Calculated properties

RPBE run on ScRhP (scandium rhodium phosphide) [P-62m, No. 189], (11-21)-oriented surface finished: ΔE_C (RPBE) = 2.63 eV